Al<sub>6</sub>NaRb<sub>2</sub>F<sub>21</sub> (space group #5), vanadium atom occupying an aluminum lattice site, Wyckoff 4c, x = 0.19, y = 0.22, z = 0.31 by HSE06 hybrid DFT (remark: By its imaginary polar vibration the perfect crystal would distort at 0 K, and these numbers are for the undistorted form) => (2+/1+) defect level above the top of the valence band 0.49 eV, (2+/1+) defect level below the bottom of the conduction band 9.08 eV, (1+/0) defect level above the top of the valence band 3.21 eV, (1+/0) defect level below the bottom of the conduction band 6.35 eV, (0/1-) defect level above the top of the valence band 6.75 eV, (0/1-) defect level below the bottom of the conduction band 2.81 eV
YF<sub>3</sub> (space group #165), Vac<sub>F</sub>, on the 12g position, fractional coordinates 0.07, 0.37, 0.92 by HSE06 hybrid DFT (remark: further charges may be stable) => (1+/0) defect level above the top of the valence band 7.97 eV, (1+/0) defect level below the bottom of the conduction band 2.05 eV, (0/1-) defect level above the top of the valence band 7.98 eV, (0/1-) defect level below the bottom of the conduction band 2.04 eV
Si, Ga<sub>Si</sub>–Te<sub>Si</sub> complex by r2SCAN meta-GGA => (1+/0) defect level above the top of the valence band 0.74 eV
BaSiP<sub>2</sub>O<sub>8</sub> (space group #12), F<sub>O</sub>, lattice site 4i, frac. coords [0.32, 0, 0.88] by HSE06 hybrid DFT (remark: further charges may be stable) => (1+/1-) defect level above the top of the valence band 4.27 eV, (1+/1-) defect level below the bottom of the conduction band 3.12 eV
wurtzite AlN (space group P63mc), vacancy of N next to interstitial H by r2SCAN meta-GGA (remark: at or just beyond a band edge in HSE06) => (2-/3-) defect level above the top of the valence band 5.24 eV
ordered W<sub>0.5</sub>Mo<sub>0.5</sub>Se<sub>2</sub> (space group #187), Vac<sub>Se</sub>, Wyckoff position 2i (2/3, 1/3, 0.37) by HSE06 hybrid DFT => (0/1-) defect level above the top of the valence band 0.81 eV, (0/1-) defect level below the bottom of the conduction band 0.61 eV
LaSeF (space group P63/mmc), Br on Se's site by HSE06 hybrid DFT => (1+/0) defect level above the top of the valence band 2.61 eV, (1+/0) defect level below the bottom of the conduction band 0.02 eV
Mg<sub>2</sub>SrSb<sub>2</sub> (space group #164), Li<sub>Sr</sub> by HSE06 hybrid DFT => (0/1-) defect level above the top of the valence band 0.04 eV, (0/1-) defect level below the bottom of the conduction band 1.47 eV
Ba2SiSe4 (space group P21/m), Al on Si's site by r2SCAN+rVV10 with HSE06 band edges (remark: further charges may be stable) => (0/1-) defect level above the top of the valence band 0.95 eV, (0/1-) defect level below the bottom of the conduction band 2.29 eV
ZnO, Mg<sub>Zn</sub>–Sn<sub>Zn</sub> complex by PBE0 (remark: at or just beyond a band edge in HSE06) => (1+/0) defect level above the top of the valence band 2.96 eV, (1+/0) defect level below the bottom of the conduction band 0.25 eV
Li6NBr3 (space group Ibca), N vacancy, site 8b at 0.25 0.25 0.25 by HSE06 hybrid DFT => (3+/1+) defect level above the top of the valence band 1.08 eV, (3+/1+) defect level below the bottom of the conduction band 2.41 eV
a-Al<sub>25</sub>Hf<sub>12.5</sub>O<sub>62.5</sub>, Ce<sub>Al</sub>, mean of the individual site values by r2SCAN meta-GGA (remark: the same calculation in HSE06 failed its lab check; a learned potential made the glass) => (1+/0) defect level above the top of the valence band 2.49 eV, (0/1-) defect level above the top of the valence band 4.08 eV